Computed values

Crystal  Space group  Case  Functional  Remark  Result
AlRhH6  R-3m  -  revTPSS  -  near-Fermi-level density of states (DOS, window half-width ≈ 0.2 eV) 0.132 states/eV per atom
ordered CdS₀.₅Te₀.₅  R3̄m, No. 166  at 2 GPa  rVV10  -  near-Fermi-level density of states (DOS, window half-width ≈ 0.2 eV) 0.270 states/eV per atom; mean Fermi velocity ⟨v_F⟩ 4.991 10⁵ m/s
Ag₂TcF₆  P3̄m1, No. 164  -  DFT-r2SCAN  doubtful: the average over energy may be far from the value at the Fermi level itself, and can even change the other way  near-Fermi-level density of states (DOS, window half-width ≈ 0.2 eV) 1.645 states/eV per atom
Cr5Rh  P4/mmm  -  LDA (VWN)  doubtful  near-Fermi-level density of states (DOS, window half-width ≈ 0.2 eV) 1.021 states/eV per atom; spin polarization around the Fermi energy 62.72 %; largest local magnetic moment (spin contribution) 1.666 μ_B
Cr6GaGe  Pm-3  +2.4% biaxial strain in the (001) plane  DFT (LDA)  -  near-Fermi-level density of states (DOS, window half-width ≈ 0.2 eV) 0.795 states/eV per atom
PtCu₃  Pmm2, No. 25  -  DFT-HSE06  -  near-Fermi-level density of states (DOS, window half-width ≈ 0.2 eV) 0.222 states/eV per atom; mean Fermi velocity ⟨v_F⟩ 10.14 10⁵ m/s
tungsten diphosphide (WP₂)  Immm, No. 71  at the lattice parameters of TaP₂  vdW-DF  -  near-Fermi-level density of states (DOS, window half-width ≈ 0.2 eV) 0.649 states/eV per atom
MoCuO₄  Cmmm, No. 65  -  revTPSS  -  near-Fermi-level density of states (DOS, window half-width ≈ 0.2 eV) 0.149 states/eV per atom; spin polarization around the Fermi energy 30.38 %; largest local magnetic moment (spin contribution) 0.540 μ_B
Na3HgF6  R3  at 8 GPa  HSE12s  doubtful: the average over energy may be far from the value at the Fermi level itself, and can even change the other way  near-Fermi-level density of states (DOS, window half-width ≈ 0.2 eV) 0.936 states/eV per atom
CoNi₅  P4/mmm, No. 123  +1.5% biaxial strain parallel to (001), zero out-of-plane strain  optB86b-vdW  -  near-Fermi-level density of states (DOS, window half-width ≈ 0.2 eV) 1.438 states/eV per atom; spin polarization around the Fermi energy -76.49 %; largest local magnetic moment (spin contribution) 1.681 μ_B
Fe₄IrCoSi₂  P4̄m2, No. 115  -  BLYP  -  near-Fermi-level density of states (DOS, window half-width ≈ 0.2 eV) 0.403 states/eV per atom; spin polarization around the Fermi energy 18.68 %; largest local magnetic moment (spin contribution) 2.647 μ_B
CaCu₂SiAs  I4mm, No. 107  at the lattice parameters of CaPd₂SiAs  DFT-PBEsol  -  near-Fermi-level density of states (DOS, window half-width ≈ 0.2 eV) 0.238 states/eV per atom; unscreened plasma energy averaged over polarisation directions 4.530 eV; ħω_p,ab 4.674 eV; bare c-axis plasma frequency ω_p,c 4.227 eV; orientationally averaged ρλ figure of merit 18.54 10⁻¹⁶ Ω m²; in-plane ρ_0 × λ (⊥ c) 18.07 10⁻¹⁶ Ω m²
NiAuSn₂  P3̄m1, No. 164  -  DFT-HSE06  -  near-Fermi-level density of states (DOS, window half-width ≈ 0.2 eV) 0.332 states/eV per atom; mean Fermi velocity ⟨v_F⟩ 9.806 10⁵ m/s
Hf₂TiCrN₄  I4̄m2, No. 119  -  DFT-PBEsol  -  near-Fermi-level density of states (DOS, window half-width ≈ 0.2 eV) 0.455 states/eV per atom; spin polarization around the Fermi energy 18.57 %; Voigt–Reuss–Hill shear modulus 156.7 GPa; Hill-averaged Young's modulus 393.2 GPa; single-crystal elastic constant C11 559.6 GPa; single-crystal elastic constant C12 116.3 GPa
iron monosilicide (FeSi)  P2₁/c, No. 14  -0.8% [100] uniaxial strain  DFT-PBEsol  -  near-Fermi-level density of states (DOS, window half-width ≈ 0.2 eV) 0.880 states/eV per atom; spin polarization around the Fermi energy -19.90 %; largest local magnetic moment (spin contribution) 0.796 μ_B; strain energy E_s 0.789 meV atom⁻¹; uniaxial stress (tension positive) -3.092 GPa
In2AlP2Sb  P3m1  -  MS-B86bl  -  near-Fermi-level density of states (DOS, window half-width ≈ 0.2 eV) 0.030 states/eV per atom
ScZr₂Al  I4/mmm, No. 139  -  DFT-PBEsol  -  near-Fermi-level density of states (DOS, window half-width ≈ 0.2 eV) 1.015 states/eV per atom; mean Fermi velocity ⟨v_F⟩ 3.296 10⁵ m/s; Voigt–Reuss–Hill shear modulus 45.39 GPa; Hill-averaged Young's modulus 116.8 GPa; single-crystal elastic constant C11 135.1 GPa; single-crystal elastic constant C12 86.20 GPa
iron metagermanate (FeGeO₃)  Pmma, No. 51  at the lattice parameters of CuGeO₃  rVV10  doubtful: two programs disagree under rVV10  near-Fermi-level density of states (DOS, window half-width ≈ 0.2 eV) 0.408 states/eV per atom
HfCuGa₂  Cmcm, No. 63  at 8 GPa  DFT-PBEsol  -  near-Fermi-level density of states (DOS, window half-width ≈ 0.2 eV) 0.449 states/eV per atom
MnRhTe  F4̄3m, No. 216  -  WC  -  near-Fermi-level density of states (DOS, window half-width ≈ 0.2 eV) 0.433 states/eV per atom; mean Fermi velocity ⟨v_F⟩ 4.767 10⁵ m/s; spin polarization around the Fermi energy 93.89 %; largest local magnetic moment (spin contribution) 3.644 μ_B
Ti₃InB  Pm3̄m, No. 221  -  DFT-r2SCAN  -  near-Fermi-level density of states (DOS, window half-width ≈ 0.2 eV) 0.657 states/eV per atom; unscreened plasma energy averaged over polarisation directions 3.129 eV; orientationally averaged ρλ figure of merit 15.18 10⁻¹⁶ Ω m²
PtAu₄Mg₄  I4/mmm, No. 139  at the lattice parameters of PtAu₄Ag₄  vdW-DF3-opt2  -  near-Fermi-level density of states (DOS, window half-width ≈ 0.2 eV) 0.377 states/eV per atom
YZn₂O₆  P3̄1m, No. 162  -  DFT-PBEsol  doubtful: the cells may be in different spin or electronic states, so their differences needn't come from the stated change  near-Fermi-level density of states (DOS, window half-width ≈ 0.2 eV) 1.469 states/eV per atom
RuPtO4  Cmmm  -  optPBE-vdW  -  near-Fermi-level density of states (DOS, window half-width ≈ 0.2 eV) 0.688 states/eV per atom